Simulation summary

- LaMnHfO5 [P31m]: r2SCAN+U E_form -3.3 eV per atom
- Sn4CaTe5 [Immm]: r2SCAN + SOC (remark: The undoped crystal's own electrons and holes change the coefficient by 10 μV/K or more up to 10¹⁸ per cm³ at 600 K and up to 10¹⁹ at 900 K, and the second set's often at heavier doping and lower temperature too. Those values hang on the gap, and on giving electrons and holes the same relaxation time. r2SCAN usually makes a gap too narrow. HSE06 gives these bands a gap of 0.40 eV) S (undoped, 300 K) 110 uV/K, S (undoped, 600 K) 67 uV/K, S (undoped, 900 K) 50 uV/K
- CdGdKTe3 [Cmcm]: r2SCAN+rVV10 absolute value of the nuclear quadrupole coupling constant of gadolinium 255 MHz, frequency of the uppermost Gd NQR line 128 MHz, principal EFG component V_zz at the Cd site -4.72 ×10²¹ V/m², electric field gradient asymmetry η at the cadmium nucleus 0.57
- ordered AlSb0.5P0.5 [P-4m2], at 300 K: r2SCAN+rVV10 phonon thermal conductivity (κ_ph) 44 W/mK, isotopically pure lattice thermal conductivity 45 W/mK, κ_ph with boundary scattering for 100 nm grains 15 W/mK, lattice thermal diffusivity α_L 29 mm²/s, volumetric heat capacity at constant volume 1.48 MJ/(m³ K), anharmonic phonon line width in % of frequency (heat-capacity-weighted average) 0.37
- SrCo2(HAsO4)(AsO4)(OH)·H2O [P21/c]: r2SCAN+U per-atom electron population of the occupied As(4p) states 1.2, occupied As 4p band centre relative to the VBM -5.48 eV, per-atom electron population of the occupied O(2p) states 5.1, occupied O 2p band centre relative to the VBM -3.53 eV
- AlAs, V migration by the interstitial mechanism, zinc-blende, charge 0, unpaired electrons: 5: r²SCAN activation energy for 3D migration 1.02 eV
- Pb3La5 [P63/mcm]: r²SCAN Pb atomic magnetic moment μ(Pb) -0.06 μB
- Ta2W3Mo2 [R-3m]: r²SCAN shear modulus of elasticity 120 GPa, tensile modulus 313 GPa
- ZnLaSbO [P4/nmm]: r²SCAN ⟨q_Bader⟩(La) 2.00 e, ⟨q_Bader⟩(Zn) 0.36 e, ⟨q_Bader⟩(Sb) -1.00 e, ⟨q_Bader⟩(O) -1.36 e
- WTeS/MoSe2 vdW heterojunction: r2SCAN+rVV10 E_b 17.6 meV/Å^2, van der Waals gap 3.43 angstrom, interface dipole potential step 0.0440 eV
- Au5Ca6As [Immm]: r²SCAN maximum ρλ over the transport axes 32.7 ×10⁻¹⁶ Ω m²
- Li2Zn2AsP [Cm], -1.2% uniaxial strain along [100]: r²SCAN longest Zn–neighbour distance in the first coordination sphere 3.048 angstrom, mean strain normal to the load axis 0.221 %
- RbSbS2O8 [R32]: r²SCAN per-atom electron population of the occupied S(3p) states 1.2, occupied S 3p band centre relative to the VBM -6.47 eV, per-atom electron population of the occupied O(2p) states 4.9, occupied O 2p band centre relative to the VBM -3.34 eV
- C5H10N2O2 [P21/c]: r2SCAN+rVV10 elastic modulus c44 1.7 GPa, elastic modulus c55 14.0 GPa, elastic modulus c66 4.0 GPa, elastic modulus c15 6.7 GPa, elastic modulus c25 0.0 GPa, elastic modulus c35 -1.6 GPa
- n = 2 Ruddlesden–Popper Hf2Ba3S7 (100) surface, top layer Hf2Ba3S7, then Hf2Ba3S7: r2SCAN+rVV10 shift of the outer Ba atoms toward the vacuum, relative to the slab midplane -0.42 angstrom, shift of the outer Hf atoms toward the vacuum, relative to the slab midplane -0.11 angstrom
- Ca2GeSe3 [P-3m1]: GGA-PBEsol lowest Γ-point phonon frequency excluding acoustic modes (imaginary reported as negative) 63.51 cm^-1, relative permittivity ε_r (electronic contribution, averaged over directions) 8.891, long-wavelength index of refraction (isotropic average) 2.982
- GaPtScSi [Amm2]: r²SCAN L* value 78, CIE a* 1, b* 2, CIELAB chroma 2
- lead dioxide [Pnnm], at 4.5 GPa: HSE (remark: doubtful) lowest Γ-point phonon frequency excluding acoustic modes (imaginary reported as negative) 44.72 cm^-1
- SnZnSbAs [Cc], Zn-site Al (Al_Zn): HSE (+1/0) thermodynamic transition level above the valence band edge 0.51 eV, (+1/0) thermodynamic transition level below the conduction band edge 0.00 eV
- PtCuRb2O4 [Amm2]: HSE theoretical smallest valence-to-conduction band separation at the same k-point 1.54 eV
- Mg dopant on the interfacial In site of the TiN(001)/InP(001) contact, 1.43×10¹⁴ per cm²: HSE (remark: a nearly equal site gives another shift; the reference site may not be converged; a lone dopant may differ; an idealized interface; the same calculation in r2SCAN failed its lab check on Si and Ge) energy of segregation to the interface from within InP -0.81 eV
- ErYO4H2 [Pm]: r²SCAN electron effective mass m_e* along the b direction 0.41 m_e, effective mass of electrons at an angle of 8° to the normal of the (100) plane 0.51 m_e, effective mass of electrons at an angle of 8° to the crystallographic c axis 0.59 m_e
- Sc8GeAs3Se4 [R-3m]: r²SCAN (remark: metallic, and in good metals electrons carry most of the heat) B/G 1.48, speed of sound (longitudinal) 5.79 km/s, transverse speed of sound 3.45 km/s, average speed of sound 3.82 km/s, Debye temperature (Θ_D) 415 K, minimum lattice thermal conductivity κ_min 0.94 W/mK
- AlCoV2 [I4/mmm]: r²SCAN absolute value of the nuclear quadrupole coupling constant of aluminum 1.29 MHz, frequency of the uppermost Al NQR line 0.387 MHz
- barium iron tantalate [Fm-3m]: r2SCAN+U and HSE06 largest ω_LO among the polar modes 685 cm^-1
- Pt3Sb [I4/mmm]: r²SCAN mean atoms-in-molecules (AIM) basin volume for Pt 17.3 Å3, mean atoms-in-molecules (AIM) basin volume for Sb 15.4 Å3
- CrTi5(PO4)6 [P1]: r2SCAN+U principal EFG component V_zz at the Cr site 0.74 ×10²¹ V/m², electric field gradient asymmetry η at the chromium nucleus 0.61, absolute value of the nuclear quadrupole coupling constant of chromium 2.68 MHz, frequency of the uppermost Cr NQR line 1.42 MHz
- GaBiO3 [Cm]: r²SCAN refractive index for light polarized at θ = 13° from z and φ = 180° from x 2.109, refractive index for light polarized at θ = 77° from z and φ = 0° from x 2.320, refractive index for polarisation parallel to the b-axis 2.322
- rubidium trisulfide (010) surface [Cmc21], top layer Rb, then Rb and 2 S: r2SCAN+rVV10 shift of the outer Rb atoms toward the vacuum, relative to the slab midplane -0.18 angstrom
- lead zirconate [R-3]: r2SCAN+rVV10 per-atom electron population of the occupied O(2p) states 4.9, occupied O 2p band centre relative to the VBM -2.53 eV
- ZrInSe2 [C2/m]: r2SCAN+rVV10 E_form -1.1 eV per atom
- Hf4BaN6 [Cmcm]: r²SCAN incompressibility 193 GPa